Calculated properties

Compound & Space group & Functional & Result \\
\hline
ZnCrTi(PO4)3 & R3c & r²SCAN+U & G 63.0 GPa; Young's modulus (Y) 166 GPa; Poisson coefficient 0.32; ρ 3.48 g/cm³; bulk modulus 149 GPa; universal anisotropy factor A_U 0.16 \\
trigonal Ir2BiO6 & P-31m, no. 162 & r2SCAN & G 59 GPa; Young's modulus (Y) 156 GPa \\
rhombohedral WTeO6 & R-3, no. 148 & r²SCAN+rVV10 & G 111 GPa; Young's modulus (Y) 234 GPa \\
tetragonal Cu4ZrSc5 & P4mm, no. 99 & r2SCAN & G 42 GPa; Young's modulus (Y) 108 GPa \\